Computed values

Calculations on Ce3Ni2O6 (space group I4/mmm) with PBEsol+SOC (remark: doubtful; another spin order may be lower) yield a net magnetic moment of 1.53 μB/formula unit. Calculations on Cu1 Ni2 O3 (space group P$\bar{3}$m1) with PBEsol (remark: another spin order may be lower) yield a net magnetic moment of 2.89 μB/formula unit. With HSEsol, we obtain for MnPt3 (space group P63/mmc) a net magnetic moment of 5.40 μB/formula unit. With r2SCAN+rVV10, we obtain for Cs1 Mg1 S3 Sc1 (space group Cmcm) a net magnetic moment of 0.00 μB/formula unit. With r2SCAN, we obtain for O1 Sc3 Zr1 (space group Cm) a net magnetic moment of 0.00 μB/formula unit. Calculations on O7 Ru1 Ti2 (space group P4$_{2}$/mnm) with r2SCAN+rVV10 yield a net magnetic moment of 0.00 μB/formula unit. With PBE+U, we obtain for pyrochlore gadolinium titanate (remark: other calculations of this phase find no net moment) a net magnetic moment of 14.00 μB/formula unit. With r2SCAN+rVV10, we obtain for C$_{8}$H$_{12}$CuN$_{6}$O$_{6}$S$_{2}$ (space group P2$_{1}$/c) a net magnetic moment of 1.00 μB/formula unit. Calculations on Be11 Fe6 Gd2 (space group R$\bar{3}$m) with r2SCAN yield a net magnetic moment of 1.95 μB/formula unit. With r2SCAN+rVV10, we obtain for K2ZnI4 (space group P21) a net magnetic moment of 0.00 μB/formula unit. Calculations on FeSnS3 (space group R3m) with rev-vdW-DF2 (remark: not the ground state) yield a net magnetic moment of 1.27 μB/formula unit. Calculations on Ga1 O4 Ru1 (space group P2$_{1}$/c) with r2SCAN yield a net magnetic moment of 0.00 μB/formula unit.